1. SiC in P3m1, conduction electrons: r2SCAN+SOC Seebeck coefficient at 600 K (doping 1e+21 per cm³) -47 μV/K
2. ScI3 in R-3, electrons: HSE06+SOC Seebeck coefficient at 600 K (doping 1e+18 per cm³) -784 μV/K, Seebeck coefficient at 600 K (doping 1e+19 per cm³) -585 μV/K, Seebeck coefficient at 600 K (doping 1e+20 per cm³) -387 μV/K, Seebeck coefficient at 600 K (doping 1e+21 per cm³) -188 μV/K